Calculated properties

r2SCAN with spin–orbit coupling gives holes in monoclinic Sc3IrC4 [C2/m, #12] (remark: The undoped crystal's own electrons and holes change the coefficient by 10 μV/K or more up to 10²¹ per cm³ at 300 K, up to 10²¹ at 600 K and up to 10²¹ at 900 K, and the second set's often at heavier doping and lower temperature too. Those values hang on the overlap, and on giving electrons and holes the same relaxation time. r2SCAN can close a real gap) a 300 K Seebeck coefficient when doped to 1e+18 carriers per cubic centimeter of 26 μV/K, a 300 K Seebeck coefficient when doped to 1e+19 carriers per cubic centimeter of 26 μV/K, a 300 K Seebeck coefficient when doped to 1e+20 carriers per cubic centimeter of 27 μV/K and a 300 K Seebeck coefficient when doped to 1e+21 carriers per cubic centimeter of 29 μV/K.
r2SCAN+U gives trigonal SnVSbO6 [P-31c, #163] a maximum spin moment within an atomic sphere of 1.53 Bohr magnetons.